Calculated properties

Calculations on Nb2Mo2V3CrC4 in I4mm with HSE yield a unit cell volume (Z = 2) of 274.3 Å³.
With r²SCAN, we obtain for La3Rh4Ge4 in I-43m a unit cell volume of 453.0 Å³, a number of atoms in the cell of 22 and a volume per atom of 20.59 Å³.
Calculations on Cu2AlGaS4 in I-4 with rev-vdW-DF2 yield a unit cell volume of 301.8 Å³ and a number of formula units Z of 2.
Calculations on Au2AgIn2 in Pmmn with PET-OMat-S (machine-learned potential) yield a unit cell volume (Z = 2) of 218.8 Å³.
Calculations on Pd9NiAg2 in P4/mmm with r²SCAN (remark: doubtful) yield a unit cell volume of 180.3 Å³ and a number of atoms in the cell of 12.
Calculations on V4Pt in R-3m with r²SCAN yield a unit cell volume (hexagonal axes) of 202.0 Å³ and a number of formula units Z of 3.
Calculations on NaAsF6 in R-3 with GGA-PBE (remark: doubtful) yield a unit cell volume (hexagonal axes, Z = 3) of 364.2 Å³ and a volume per atom of 15.17 Å³.
With vdW-DF2, we obtain for InGa3As2Sb2 in R3m a unit cell volume (hexagonal axes) of 750.1 Å³ and a number of formula units Z of 3.
With r²SCAN, we obtain for NbAg7 in Fm-3m a unit cell volume of 560.3 Å³, a number of formula units Z of 4 and a volume per atom of 17.51 Å³.
With PET-OMat-S+D3(BJ) (machine-learned potential), we obtain for fluorite-type BaBr2 in Fm-3m a unit cell volume of 456.6 Å³ and a number of formula units Z of 4.
Calculations on Ca3Be2Cu2As4 in P-3m1 with GGA-PBEsol yield a unit cell volume (11 atoms) of 204.5 Å³.
Calculations on Pd2B in Pnnm with r²SCAN yield a unit cell volume of 76.14 Å³ and a number of atoms in the cell of 6.
Calculations on Mo3As in P4/nmm with r²SCAN yield a unit cell volume of 126.2 Å³ and a number of formula units Z of 2.
With PET-OMat-S (machine-learned potential), we obtain for KRbCu2Cl3Br3 in Cm a unit cell volume of 572.5 Å³ and a number of atoms in the cell of 20.
With r2SCAN+rVV10, we obtain for RbPd4S2 in Cmmm a unit cell volume of 270.1 Å³ and a number of formula units Z of 2.
Calculations on La2Mg3N4 in P-3m1 with r²SCAN yield a unit cell volume of 279.7 Å³ and a number of atoms in the cell of 18.
Calculations on LiAlSe2 in Aem2 with HSE yield a unit cell volume of 744.5 Å³, a number of atoms in the cell of 32 and a volume per atom of 23.27 Å³.
With GGA-PBEsol, we obtain for BaSiF6 in R-3m a unit cell volume (hexagonal axes, Z = 3) of 309.8 Å³.
Calculations on Sc3Pd2Al3Ga in P-6 with MACE-MPA-0 (machine-learned potential) yield a unit cell volume of 162.3 Å³ and a number of formula units Z of 1.
With PBE+D3(BJ), we obtain for TaReS4 in P-6m2 a unit cell volume (Z = 1) of 107.3 Å³.
With HSE, we obtain for CuPN2 in I-42d a unit cell volume (Z = 4) of 153.1 Å³.
With r²SCAN, we obtain for Ta4V6GaSi in P-3m1 a unit cell volume of 177.1 Å³ and a number of formula units Z of 1.
Calculations on Na2Ta2Se3Te in Cm with SevenNet-l3i5 (machine-learned potential) yield a unit cell volume of 352.5 Å³ and a number of formula units Z of 2.
With GGA-PBE, we obtain for ordered Mo0.5W0.5Si2 in Cmmm a unit cell volume (12 atoms) of 163.6 Å³ and a volume per atom of 13.63 Å³.